Ru/In2AsP(001) / r2SCAN with HSE06 band edges (remark: this method failed a lab check: a barrier's change between two contacts on one III–V crystal; this method failed a lab check: a barrier's change between two nitrides or other such compounds on Si or Ge) / n-type barrier height 0.00711 eV / p-type barrier height 0.744 eV
Mn3GeC (space group Cmcm) / r²SCAN / crystal density 7.01 g/cm3 / E_compound − E_competing phases -18 meV/atom / E_coh per atom 4.39 eV atom⁻¹ / density of states at the Fermi energy 0.37 per eV per atom
orthorhombic lanthanum dititanate (space group Cmc21, no. 36), electrons as charge carriers / r2SCAN+SOC / largest ratio of power factor to scattering time at room temperature 7.7 ×10¹⁰ W/(m K² s) / largest ratio of power factor to scattering time at 600 K 18 ×10¹⁰ W/(m K² s) / largest ratio of power factor to scattering time at 900 K 26 ×10¹⁰ W/(m K² s)
Sn(PO4)F (space group Pnma, no. 62), electrons as charge carriers / r2SCAN+SOC / largest ratio of power factor to scattering time at room temperature 3.0 ×10¹⁰ W/(m K² s) / largest ratio of power factor to scattering time at 600 K 8.3 ×10¹⁰ W/(m K² s) / largest ratio of power factor to scattering time at 900 K 15 ×10¹⁰ W/(m K² s)